## TaB4 (P63/mmc)
DFT (PBEsol) results
volume of the unit cell (Z = 2): 86.29 Å³

## AlIn2P3 (P3m1)
PET-MAD-S 1.6 (machine-learned potential) results
volume of the unit cell: 143.5 Å³
number of formula units Z: 1

## Al3Ag2NaO6 (C2/m)
DFT (PBEsol) results
volume of the unit cell (Z = 2): 244.3 Å³
volume per atom: 10.18 Å³

## ordered In0.6Al0.2Ga0.2P0.4As0.6 (Pm)
HSE06 hybrid DFT results
volume of the unit cell: 501.3 Å³
number of atoms in the cell: 20

## Cu3Ni (Pmmm)
MS1 results
volume of the unit cell (Z = 1): 43.91 Å³

## rutile MoO2 (P42/mnm)
DFT (PBEsol) results
volume of the unit cell: 67.50 Å³
number of atoms in the cell: 6

## FeCaSrH6 (F-43m)
SCAN results
volume of the unit cell (36 atoms): 373.5 Å³
volume per atom: 10.38 Å³

## AuLiNa2Te2 (Ibam)
r²SCAN+rVV10 results
volume of the unit cell (Z = 4): 678.2 Å³

## Ca6SSe5 (C2/m)
DFT (PBEsol) results
volume of the unit cell (Z = 2): 594.5 Å³
volume per atom: 24.77 Å³

## PtPd (Pmmn)
r2SCAN meta-GGA results
volume of the unit cell (4 atoms): 60.52 Å³

## TaLuO4 (I-4m2)
WC results
volume of the unit cell: 170.5 Å³
number of atoms in the cell: 12
volume per atom: 14.21 Å³

## monoclinic double perovskite NbYbSr2O6
PBE+D3 results
volume of the unit cell: 277.4 Å³
number of atoms in the cell: 20